Computed values

According to r2SCAN+U+rVV10, AgCu2Br6 (space group C2/c) has an E above hull of 97 meV atom⁻¹, an electronic density of states at the Fermi level N(EF) of 0.53 per eV per atom, a band-structure Sommerfeld coefficient γ_band of 11.16 mJ/(mol K²) and a calculated density of 5.01 g cm⁻³.